{"compound": "Ga4AsN3", "space_group": "P-43m", "method": "PBEsol", "volume of the unit cell [Å³]": 110.5, "number of atoms in the cell": 8}
{"compound": "AuGaTe₂", "space_group": "P3m1, no. 156", "method": "LDA", "cell volume V (4 atoms) [Å³]": 117.8, "volume per atom [Å³]": 29.45}
{"compound": "Cs2LiSbCl6", "space_group": "Fm-3m", "method": "r2SCAN+rVV10", "cell volume (40 atoms) [Å³]": 1130, "volume per atom [Å³]": 28.24}
{"compound": "KBa₂Se₂Cl", "space_group": "P3m1, no. 156", "method": "vdW-DF-cx", "conventional cell volume (6 atoms) [Å³]": 209.9, "volume per atom [Å³]": 34.98}